monoclinic RhS₄Ti₂ in C2/m / r²SCAN / electron occupation of the 4d subshell per rhodium atom 8.0 / centroid of the occupied Rh 4d PDOS (E_F = 0) -2.92 eV / electron occupation of the 3d subshell per titanium atom 2.8 / centroid of the occupied Ti 3d PDOS (E_F = 0) -3.09 eV / electron occupation of the 3p subshell per sulfur atom 4.5 / centroid of the occupied S 3p PDOS (E_F = 0) -4.48 eV